Calculated properties

| compound | functional | remark | harmonic (Allen-Feldman) thermal conductivity at 100 K [W/(m·K)] | harmonic (Allen-Feldman) thermal conductivity at 150 K [W/(m·K)] | harmonic (Allen-Feldman) thermal conductivity at 200 K [W/(m·K)] | harmonic (Allen-Feldman) thermal conductivity at 250 K [W/(m·K)] | harmonic (Allen-Feldman) thermal conductivity at 400 K [W/(m·K)] | harmonic (Allen-Feldman) thermal conductivity at 500 K [W/(m·K)] |
|---|---|---|---|---|---|---|---|---|
| melt-quenched amorphous Ta2O5–TiO2–Bi2O3–TeO2 (20.4 mol% Ta2O5, 40.8 mol% TiO2, 11.2 mol% Bi2O3, 27.6 mol% TeO2) | r2SCAN+rVV10 | a learned potential made the glass; this method failed its lab check; its conductivities tend to be low | 0.328 | 0.452 | 0.543 | 0.610 | 0.720 | 0.756 |
| melt-quenched amorphous In2O3-Ga2O3-ZnO (molar ratio 57:29.9:13.1) | r2SCAN+rVV10 | a learned potential made the glass; this method failed its lab check; its conductivities tend to be low | 0.442 | 0.578 | 0.671 | 0.733 | 0.829 | 0.857 |
| melt-quenched amorphous Ga19Ge28Se53 (at.%) | r2SCAN+rVV10 | a learned potential made the glass; this method failed its lab check; its conductivities tend to be low | 0.191 | 0.208 | 0.216 | 0.219 | 0.224 | 0.225 |
| melt-quenched amorphous Zr0.57Al0.27Y0.16O1.53N0.17 | r2SCAN+rVV10 | a learned potential made the glass; this method failed its lab check; its conductivities tend to be low | 0.483 | 0.695 | 0.848 | 0.957 | 1.13 | 1.18 |